Computed values

| compound | symmetry | method | remark | result |
|---|---|---|---|---|
| CaCuAl₄Ge₂ | R3̄m, No. 166 | PBEsol | - | volume of the conventional unit cell (hexagonal axes) 455.1 Å³; number of formula units Z 3 |
| Zr2Nb2Fe4As3P | Pm | r2SCAN | - | volume of the conventional unit cell 169.3 Å³; number of formula units Z 1; volume per atom 14.11 Å³ |
| uranium diboride | P6/mmm, No. 191 | RPBE | - | volume of the conventional unit cell (Z = 1) 33.66 Å³ |
| GaAlSb₂ | P4̄m2, No. 115 | PBEsol+D3(BJ) | - | volume of the conventional unit cell 113.9 Å³; number of atoms in the cell 4; volume per atom 28.47 Å³ |
| iodine(III) fluoride | Cmc2₁, No. 36 | rev-vdW-DF2 | - | volume of the conventional unit cell (16 atoms) 283.1 Å³ |
| Ba₂AmTiO₆ | P4/mmm, No. 123 | r2SCAN | - | volume of the conventional unit cell (Z = 1) 147.7 Å³ |
| CaAuSi₃ | I4mm, No. 107 | r2SCAN | - | volume of the conventional unit cell (Z = 2) 184.7 Å³; volume per atom 18.47 Å³ |
| Sc₄TlAl | P6̄m2, No. 187 | PBEsol | - | volume of the conventional unit cell (6 atoms) 129.5 Å³ |
| Ag6AlAs | Pmm2 | LDA | - | volume of the conventional unit cell 129.1 Å³; number of atoms in the cell 8 |
| Cs₂CdSbH | P2₁/m, No. 11 | PBEsol | - | volume of the conventional unit cell (10 atoms) 368.0 Å³ |
| Tl₄SnS₄ | P4̄3m, No. 215 | PBEsol | - | volume of the conventional unit cell (Z = 1) 256.9 Å³; volume per atom 28.54 Å³ |
| Sc₇P₃ | P6₃mc, No. 186 | r2SCAN | - | volume of the conventional unit cell (20 atoms) 395.6 Å³; volume per atom 19.78 Å³ |
| KCo₂S₂ | I4/mmm, No. 139 | PET-OMat-S (machine-learned potential) | doubtful: it relaxed to a cell whose proportions differ from the given one's by over 8% | volume of the conventional unit cell 178.8 Å³; number of formula units Z 2 |
| CoCuAs | F4̄3m, No. 216 | optPBE-vdW | - | volume of the conventional unit cell (Z = 4) 173.5 Å³ |
| Hf4Nb3C7 | C2/m | r2SCAN | - | volume of the conventional unit cell 332.3 Å³; number of atoms in the cell 28; volume per atom 11.87 Å³ |
| K₂SrC₂O₆ | R3̄m, No. 166 | MACE-MPA-0 (machine-learned potential) | - | volume of the conventional unit cell (hexagonal axes) 517.3 Å³; number of formula units Z 3 |